Simulation summary

Compound	Space group	Method	Remark	Result
I$_{18}$Mg$_{3}$Sn$_{4}$Zr	P3	HSE	-	total spin moment per formula unit 0.00 μB
Mo$_{2}$N$_{5}$Y	Pbcn	r²SCAN	-	net moment per formula unit 0.00 μB
Ge$_{3}$O$_{8}$Sn	Immm	r²SCAN	-	magnetic moment 0.00 μB per formula unit
CrFeSTe	P3m1	GGA-PBE	doubtful: the run may have ended in a false, metastable or unconverged electronic or spin state	net moment 0.00 μB/formula unit
AlO$_{2}$Sn	P2$_{1}$2$_{1}$2$_{1}$	r2SCAN+rVV10	-	magnetic moment 0.00 μB per formula unit
Bi$_{4}$Cu$_{8}$O$_{4}$S$_{7}$	P2/m	r2SCAN+rVV10	-	total magnetic moment per formula unit 0.00 Bohr magnetons
Mn$_{6}$SnZn	Pm	GGA-PBEsol	-	magnetic moment per formula unit 0.20 μB
PtNi3	C2/m	PBEsol+SOC	-	net magnetic moment 2.12 μB/formula unit
AgGe$_{63}$	P-43m	r²SCAN	-	magnetic moment 0.00 μB per formula unit
Hf2ZrGeO8	I-42m	r2SCAN+rVV10	-	magnetic moment 0.00 μB/formula unit
CdPuCl6	C2/m	r2SCAN+rVV10	-	total spin moment 4.0 μB per formula unit
BaF$_{6}$Ge	R-3m	GGA-PBE	-	total magnetic moment 0.00 μB per formula unit
Ca2SbBr	R-3m	r2SCAN+rVV10	-	total magnetic moment per formula unit 0.00 μB
Ba$_{2}$Cu$_{2}$Se$_{5}$Th	C2/m	r²SCAN	-	total magnetic moment 0.00 μB/formula unit
Sn$_{3}$Sr$_{5}$	P6$_{3}$/mcm	r²SCAN	the magnetic order is undecided	total magnetic moment per formula unit 0.4 Bohr magnetons
MnNi10	C2/m	GGA-PBEsol	another spin order may be lower	magnetic moment 9.08 μB per formula unit
Re₂SSeTe₂	R3m	rVV10	another spin order may be lower	total magnetic moment per formula unit 1.35 Bohr magnetons
Br$_{8}$Hg$_{2}$KRu	P-1	r2SCAN+rVV10	-	total spin moment per formula unit 1.00 μB
HfW$_{4}$Zr	F-43m	r²SCAN	-	magnetic moment per formula unit 0.00 μB
Li$_{4}$NiO$_{7}$Si$_{2}$	Cc	PBE+U	other calculations of this phase find no net moment	magnetic moment 2.00 μB/formula unit
MoReTe4	P-6m2	WC	-	total spin moment per formula unit 0.45 μB
Fe$_{23}$O$_{33}$	C2/m	r2SCAN+U	-	total spin moment per formula unit 0.00 μB
BeO$_{6}$Sc$_{2}$Si	P2$_{1}$/c	r²SCAN	-	total spin moment 0.00 μB per formula unit
La$_{2}$MgO$_{4}$	Cmce	PBE0	-	magnetic moment per formula unit 0.00 μB